Simulation summary

Calculations on N6Sc2TaTi3 [C2/m] with r2SCAN meta-GGA yield a daylight transmission at 10 nm thickness of 71 %, a width of the hyperbolic region of 0.00 eV and a mean interband ε″ (800–2500 nm) of 39.